Simulation summary

Within r²SCAN, tetragonal TaCu in P4/nmm is found to have a unit cell volume (4 atoms) of 60.20 Å³.
Within PBE+D3(BJ), CdI2-type SiS₂ is found to have a unit-cell volume (Z = 1) of 53.23 Å³.
Within r²SCAN, monoclinic Ti₇CuAl₄ in Pm is found to have a conventional cell volume of 193.3 Å³, a number of formula units Z of 1 and a volume per atom of 16.11 Å³.
Within BLYP, EuMnO3 in Pnma is found to have a volume of the unit cell (Z = 4) of 236.0 Å³.
Within r²SCAN, orthorhombic Fe₃Zn in Cmmm is found to have a unit-cell volume (Z = 2) of 97.52 Å³ and a volume per atom of 12.19 Å³.
tetragonal KNdTe₄ in P4/nbm was studied in r²SCAN+rVV10, where its volume of the conventional unit cell (12 atoms) equals 416.0 Å³.
orthorhombic RbAsS₃ in Immm was studied in PBEsol, where its unit cell volume equals 559.1 Å³, its number of formula units Z equals 4 and its volume per atom equals 27.95 Å³.
Within LDA, rhombohedral Sc₂GeC in R3m is found to have a unit-cell volume (hexagonal axes) of 189.7 Å³ and a number of atoms in the cell of 12.
YZrAg4 in Cmmm was studied in r²SCAN, where its unit cell volume equals 239.8 Å³ and its number of atoms in the cell equals 12.
Within PET-OMat-S (machine-learned potential), Pt2GeSi in Pm is found to have a conventional cell volume (12 atoms) of 189.5 Å³.
Pb3Si in R3m was studied in PBE, where its volume of the unit cell (hexagonal axes) equals 446.5 Å³ and its number of formula units Z equals 3.
Within r²SCAN, cubic La₃Au₃Sb₄ in I-43d is found to have a unit cell volume (40 atoms) of 1064 Å³.
tetragonal Ag₄Co in I4/m was studied in r²SCAN, where its unit cell volume equals 163.4 Å³ and its number of formula units Z equals 2.
Within PET-OMat-S (machine-learned potential), MnGaAl2 in I4/mmm is found to have a unit cell volume of 114.0 Å³ and a number of formula units Z of 2.
Within EAM (force field), rhombohedral Pd₄Ag in R-3m is found to have a cell volume V (hexagonal axes, Z = 3) of 226.9 Å³.
B2 RuAl in Pm-3m was studied in rev-vdW-DF2, where its volume of the unit cell (2 atoms) equals 26.75 Å³ and its volume per atom equals 13.37 Å³.
Within PBEsol, trigonal Sn₂HgSeTe₂ in P3m1 is found to have a conventional cell volume (Z = 1) of 168.2 Å³.
tetragonal Ba₂SrIn₂ in P4/mbm was studied in r²SCAN, where its unit cell volume (Z = 2) equals 435.5 Å³.
Within PBE0, rhombohedral CrF₃ in R-3c is found to have a unit cell volume (hexagonal axes) of 298.8 Å³, a number of formula units Z of 6 and a volume per atom of 12.45 Å³.
trigonal Cu₂SnSTe₂ in P3m1 was studied in PBEsol, where its cell volume V (6 atoms) equals 123.4 Å³.
Within r²SCAN+D3(BJ), orthorhombic GeH₃BrClF in Pnma is found to have a volume of the unit cell of 552.0 Å³ and a number of formula units Z of 4.
Within PET-OMat-S (machine-learned potential), triclinic MgMnIn₄Se₅S₃ in P1 is found to have a unit cell volume of 351.5 Å³ and a number of atoms in the cell of 14.
Within PBEsol, Al2AsSb in R3m is found to have a unit-cell volume (hexagonal axes, 12 atoms) of 312.6 Å³ and a volume per atom of 26.05 Å³.
Within r²SCAN, In2Al2B3N7 in Imm2 is found to have a unit cell volume (Z = 2) of 265.8 Å³.